First-principles data

r²SCAN run on hexagonal Zr₄GaC₃ (P6₃/mmc) finished: minimum Zr–C interatomic distance = 2.26 Å, minimum Zr–Ga interatomic distance = 2.97 Å
r²SCAN run on hexagonal Hf₄AlC₂N (P6₃/mmc) finished: minimum Hf–C interatomic distance = 2.26 Å, minimum Hf–N interatomic distance = 2.31 Å, minimum Hf–Al interatomic distance = 2.98 Å
r2SCAN+rVV10 run on rhombohedral Rb₃LuCl₆ (R-3) finished: minimum Lu–Cl interatomic distance = 2.58 Å, minimum Rb–Cl interatomic distance = 3.16 Å
r2SCAN+rVV10 run on triclinic C₁₈H₁₅NO₃ (P-1) finished: minimum H–N interatomic distance = 1.04 Å, minimum C–H interatomic distance = 1.08 Å, minimum C–O interatomic distance = 1.22 Å, minimum C–N interatomic distance = 1.32 Å, shortest C–C distance = 1.38 Å
r²SCAN run on tetragonal Nb₂PdSn (P4/mmm) finished: shortest Nb–Nb distance = 2.80 Å, minimum Pd–Sn interatomic distance = 2.80 Å
r2SCAN+rVV10 run on triclinic HgGeF₅ (P-1) finished: minimum Ge–F interatomic distance = 1.75 Å, minimum Hg–F interatomic distance = 2.25 Å
r²SCAN run on tetragonal HfNbCu (P4/nmm) finished: shortest Cu–Cu distance = 2.66 Å, minimum Hf–Cu interatomic distance = 2.73 Å, shortest Nb–Nb distance = 2.80 Å
r2SCAN+rVV10 run on triclinic C₁₅H₁₄BrNO₄ (P1) finished: minimum C–H interatomic distance = 1.08 Å, minimum C–O interatomic distance = 1.20 Å, minimum C–N interatomic distance = 1.35 Å, shortest C–C distance = 1.38 Å, minimum C–Br interatomic distance = 1.97 Å
r2SCAN+U run on hexagonal Fe₃(BO₃)F₃ (P6₃/m) finished: minimum B–O interatomic distance = 1.39 Å, minimum Fe–F interatomic distance = 1.98 Å
r2SCAN+U run on rhombohedral BiWO₂ (R-3m) finished: minimum W–O interatomic distance = 2.16 Å, minimum Bi–O interatomic distance = 2.39 Å
r2SCAN+rVV10 run on monoclinic C₁₄H₁₀ClN₃S₂ (P2₁) finished: minimum C–H interatomic distance = 1.08 Å, minimum C–N interatomic distance = 1.16 Å, shortest C–C distance = 1.37 Å, minimum C–S interatomic distance = 1.73 Å, minimum C–Cl interatomic distance = 1.74 Å
r²SCAN run on LaBSe3 (P21/c) finished: shortest B–B distance = 1.70 Å, minimum B–Se interatomic distance = 2.07 Å, minimum La–Se interatomic distance = 3.04 Å
r²SCAN run on Ba4SrTa3O12 (Im-3m) finished: minimum Ta–O interatomic distance = 1.91 Å, minimum Sr–O interatomic distance = 2.31 Å, minimum Ba–O interatomic distance = 2.98 Å
r2SCAN+rVV10 run on monoclinic C₂H₅ClN₆PbS (P2₁/c) finished: minimum N–H interatomic distance = 1.02 Å, minimum C–N interatomic distance = 1.32 Å, minimum C–S interatomic distance = 1.71 Å, minimum H–Cl interatomic distance = 2.25 Å, minimum Pb–N interatomic distance = 2.42 Å
r²SCAN run on monoclinic MgIrGa₂ (P2₁/c) finished: minimum Ir–Ga interatomic distance = 2.49 Å, minimum Mg–Ir interatomic distance = 2.77 Å
r²SCAN run on tetragonal Ta₄Ru₅Ge (P4/mmm) finished: minimum Ru–Ge interatomic distance = 2.61 Å, minimum Ta–Ru interatomic distance = 2.68 Å
r²SCAN run on monoclinic BaRu₃O₉ (P2₁/m) finished: minimum Ru–O interatomic distance = 1.86 Å, minimum Ba–O interatomic distance = 2.58 Å
r2SCAN+U run on orthorhombic MgCrO₃ (Pnma) finished: minimum Cr–O interatomic distance = 1.88 Å, minimum Mg–O interatomic distance = 2.01 Å
r2SCAN+rVV10 run on triclinic Pb₂(AsF₆)(HF₂)F₂ (P-1) finished: minimum H–F interatomic distance = 1.14 Å, minimum As–F interatomic distance = 1.73 Å, minimum Pb–F interatomic distance = 2.32 Å
r2SCAN+rVV10 run on monoclinic MnZrTe₄ (P2/m) finished: minimum Mn–Te interatomic distance = 2.74 Å, minimum Zr–Te interatomic distance = 2.87 Å
r²SCAN run on Mg3Ti3In2 (Amm2) finished: minimum Ti–In interatomic distance = 2.94 Å, minimum Mg–Ti interatomic distance = 2.96 Å, shortest Mg–Mg distance = 2.97 Å
r²SCAN run on orthorhombic LaTiTaO₆ (Pna2₁) finished: minimum Ti–O interatomic distance = 1.86 Å, minimum Ta–O interatomic distance = 1.89 Å, minimum La–O interatomic distance = 2.47 Å
r²SCAN run on HfRuIrZn (Pmmm) finished: minimum Hf–Ru interatomic distance = 2.70 Å, minimum Ir–Zn interatomic distance = 2.70 Å
r2SCAN+rVV10 run on triclinic C₂₂H₂₄N₂NiO₈ (P-1) finished: minimum H–O interatomic distance = 0.98 Å, minimum H–C interatomic distance = 1.08 Å, minimum C–O interatomic distance = 1.26 Å, shortest C–C distance = 1.34 Å, minimum N–C interatomic distance = 1.34 Å, minimum Ni–O interatomic distance = 2.04 Å
r2SCAN+U run on Mn5(HPO4)2(PO4)2·4H2O (C2/c) finished: minimum H–O interatomic distance = 0.97 Å, minimum P–O interatomic distance = 1.52 Å, minimum Mn–O interatomic distance = 2.13 Å
r²SCAN run on tetragonal Ca₅Ge₃H (I4/mcm) finished: minimum Ca–H interatomic distance = 2.33 Å, shortest Ge–Ge distance = 2.53 Å, minimum Ca–Ge interatomic distance = 3.08 Å
r²SCAN run on Cr2RhPt (I-4m2) finished: minimum Cr–Pt interatomic distance = 2.66 Å, minimum Cr–Rh interatomic distance = 2.66 Å
r2SCAN+rVV10 run on LaGaBi2 (P6/mmm) finished: shortest Ga–Ga distance = 2.47 Å, minimum Ga–Bi interatomic distance = 2.93 Å, shortest Bi–Bi distance = 3.24 Å, minimum La–Bi interatomic distance = 3.35 Å
r2SCAN+rVV10 run on monoclinic Y₃MnTe (P2₁/m) finished: shortest Mn–Mn distance = 2.45 Å, minimum Y–Mn interatomic distance = 3.01 Å, minimum Y–Te interatomic distance = 3.15 Å
r²SCAN run on triclinic CaCuP₂O₇ (P-1) finished: minimum P–O interatomic distance = 1.50 Å, minimum Cu–O interatomic distance = 1.95 Å, minimum Ca–O interatomic distance = 2.25 Å
r2SCAN+rVV10 run on rhombohedral Rb₃Y₃NpTe₈ (R-3m) finished: minimum Np–Te interatomic distance = 3.08 Å, minimum Y–Te interatomic distance = 3.09 Å, minimum Rb–Te interatomic distance = 3.62 Å
r²SCAN run on Ag2IrF6 (P42/mnm) finished: minimum Ir–F interatomic distance = 1.93 Å, minimum Ag–F interatomic distance = 2.36 Å